Simulation summary

Task: estimate the r²SCAN result for BaF<sub>6</sub>Zn<sub>2</sub>(11-20) surface (space group P-31m, no. 162) (outermost layer 2 F, subsurface F).
Answer: direction-averaged surface stress (tensile positive) 0.4 N/m

Q: What does r²SCAN give for NiSn<sub>6</sub>Tm<sub>2</sub>(110) surface (space group Cmmm, no. 65) (outermost layer Sn, subsurface Tm)?
A: The direction-averaged surface stress (tensile positive) is 1.4 N/m.

Task: estimate the r²SCAN result for the (301) surface of Ni8Pd (space group I4/mmm) (ending in Ni8Pd over Ni8Pd).
Answer: direction-averaged surface stress (tensile positive) 2.0 N/m

Task: estimate the r²SCAN+rVV10 result for F<sub>2</sub>NbS<sub>2</sub>(10-2) surface (space group P-1, no. 2) (outermost layer half a layer of S, subsurface half a layer of S and F).
Answer: direction-averaged surface stress (tensile positive) 0.0 N/m